| crystal | space group | theory | remark | result |
|---|---|---|---|---|
| Si2CN4 | Aea2 | r²SCAN | - | cell volume V 369.3 Å³; number of atoms in the cell 28 |
| MoS | Pnma | r²SCAN+rVV10 | - | volume of the unit cell (Z = 24) 816.0 Å³ |
| TiV5Pt2 | P-4m2 | PBEsol | - | unit cell volume (8 atoms) 109.9 Å³; volume per atom 13.74 Å³ |
| ScAgSe2 | P-421m | PET-OMat-S (machine-learned potential) | - | unit-cell volume (8 atoms) 176.5 Å³ |
| KBa2RuNb2O9 | P2/m | r²SCAN | - | unit cell volume (Z = 2) 395.7 Å³ |
| NiSb2Si2O10 | P-1 | r²SCAN+U | - | cell volume (Z = 1) 180.4 Å³ |
| Ag3PdNi | P2/m | HSE12 | doubtful | unit cell volume 161.4 Å³; number of atoms in the cell 10; volume per atom 16.14 Å³ |
| MgCd2SeTe2 | C2 | PET-OMAD-S (machine-learned potential) | - | volume of the conventional unit cell (12 atoms) 337.9 Å³ |
| KLaHf2O6 | Amm2 | PW91 | - | volume of the unit cell (Z = 2) 281.9 Å³ |
| HgO | R3m | PBEsol | - | volume of the conventional unit cell (hexagonal axes) 314.2 Å³; number of atoms in the cell 18 |
| B20 MnSi | P213 | CHGNet 0.3.0 (machine-learned potential) | - | volume of the conventional unit cell 90.66 Å³; number of formula units Z 4; volume per atom 11.33 Å³ |
| Ta2Re4W | C2/m | HSE06 | - | cell volume V (Z = 2) 218.8 Å³ |
| P | P42/mnm | rev-vdW-DF2 | - | cell volume (4 atoms) 72.00 Å³; volume per atom 18.00 Å³ |
| Ga3Al2Sb5 | R3m | PET-OMat-S (machine-learned potential) | - | volume of the conventional unit cell (hexagonal axes) 903.3 Å³; number of formula units Z 3; volume per atom 30.11 Å³ |
| Ti2WCo3AlGe2 | Pm | PBEsol | - | volume of the conventional unit cell 119.4 Å³; number of atoms in the cell 9 |
| MgMnRh2 | R-3m | PET-OMat-S (machine-learned potential) | - | unit cell volume (hexagonal axes) 170.8 Å³; number of formula units Z 3; volume per atom 14.24 Å³ |